Ca₂MgMnSe₄ (P2/m, no. 10) by r2SCAN and PBEsol+U => highest longitudinal-optic (LO) polar mode frequency 285 cm⁻¹
FeON (I4/mmm, no. 139) by r2SCAN and PBEsol+U => highest longitudinal-optic (LO) polar mode frequency 563 cm⁻¹
KMnBr₃ (Pnma, no. 62) by r2SCAN+U+rVV10 and PBEsol+U => highest longitudinal-optic (LO) polar mode frequency 229 cm⁻¹
BiIn₂IrO₈ (Cmmm, no. 65) by r2SCAN and PBEsol+U => highest longitudinal-optic (LO) polar mode frequency 675 cm⁻¹
AgB4O6F (C2) by DFT-r2SCAN => highest longitudinal-optic (LO) polar mode frequency 1550 cm⁻¹
AgAlCr₄S₈ (F4̄3m, no. 216) by r2SCAN and PBEsol+U => highest longitudinal-optic (LO) polar mode frequency 419 cm⁻¹
fluckite CaMn(HAsO₄)₂·2H₂O by r2SCAN+U+rVV10 and HSE06 => highest longitudinal-optic (LO) polar mode frequency 3666 cm⁻¹
CaLaAlO4 (I4mm) by DFT-r2SCAN => highest longitudinal-optic (LO) polar mode frequency 778 cm⁻¹
Li₄IrO₅ (P1̄, no. 2) by PBEsol+U => highest longitudinal-optic (LO) polar mode frequency 718 cm⁻¹
SbF4 (P21/c) by r2SCAN and r2SCAN+rVV10 => highest longitudinal-optic (LO) polar mode frequency 706 cm⁻¹
B2 CaO by DFT-r2SCAN => highest longitudinal-optic (LO) polar mode frequency 540 cm⁻¹; vs experiment: CaO (NaCl type, Fm-3m): zone-centre LO phonon 557 cm⁻¹
InAlSe₃ (Cmc2₁, no. 36) by r2SCAN and r2SCAN+rVV10 => highest longitudinal-optic (LO) polar mode frequency 420 cm⁻¹
CsPdCl₃ (Ibam, no. 72) by r2SCAN and r2SCAN+rVV10 => highest longitudinal-optic (LO) polar mode frequency 349 cm⁻¹
CsNH₂SO₃ (P2₁/c, no. 14) by DFT-r2SCAN => highest longitudinal-optic (LO) polar mode frequency 3443 cm⁻¹
NaMnVO₄ (Pnma, no. 62) by r2SCAN+U and HSE06 => highest longitudinal-optic (LO) polar mode frequency 929 cm⁻¹
Li₃Zn₂SbO₆ (C2/m, no. 12) by DFT-r2SCAN => highest longitudinal-optic (LO) polar mode frequency 682 cm⁻¹
K₃NaSi₄ (P2₁/c, no. 14) by DFT-r2SCAN => highest longitudinal-optic (LO) polar mode frequency 497 cm⁻¹
BaCuF5 (Immm) by DFT-r2SCAN => highest longitudinal-optic (LO) polar mode frequency 678 cm⁻¹
CuAlF₆ (R3̄, no. 148) by r2SCAN and HSE06 => highest longitudinal-optic (LO) polar mode frequency 735 cm⁻¹
ZnRh2Te4 (Fd-3m) by r2SCAN and r2SCAN+rVV10 => highest longitudinal-optic (LO) polar mode frequency 233 cm⁻¹
Ba₂NdBiO₆ (C2/m, no. 12) by DFT-r2SCAN => highest longitudinal-optic (LO) polar mode frequency 634 cm⁻¹
Ba₂Cu₂SeSF₂ (P4mm, no. 99) by DFT-r2SCAN => highest longitudinal-optic (LO) polar mode frequency 365 cm⁻¹
ZnBeS2 (Pmc21) by DFT-r2SCAN => highest longitudinal-optic (LO) polar mode frequency 623 cm⁻¹
Ba₂TeSe₂ (I4/mmm, no. 139) by r2SCAN and r2SCAN+rVV10 => highest longitudinal-optic (LO) polar mode frequency 190 cm⁻¹
3BS (Pb₄O₂(SO₄)(OH)₂) by r2SCAN and r2SCAN+rVV10 => highest longitudinal-optic (LO) polar mode frequency 3766 cm⁻¹
behoite (Be(OH)₂) by DFT-r2SCAN => highest longitudinal-optic (LO) polar mode frequency 3621 cm⁻¹
Tb(SeO₃)Cl (Pnma, no. 62) by DFT-r2SCAN => highest longitudinal-optic (LO) polar mode frequency 908 cm⁻¹
Sr(SCN)₂ (C2/c, no. 15) by DFT-r2SCAN => highest longitudinal-optic (LO) polar mode frequency 2133 cm⁻¹
Ho2Ti2O7 (Fd-3m) by DFT-r2SCAN => highest longitudinal-optic (LO) polar mode frequency 728 cm⁻¹
wurtz-stannite Li₂CdSnS₄ by DFT-r2SCAN => highest longitudinal-optic (LO) polar mode frequency 418 cm⁻¹
CrN (P63/mmc) by r2SCAN and PBEsol+U => highest longitudinal-optic (LO) polar mode frequency 653 cm⁻¹
Ca2MnNb2O8 (C2/c) by r2SCAN+U and HSE06 => highest longitudinal-optic (LO) polar mode frequency 825 cm⁻¹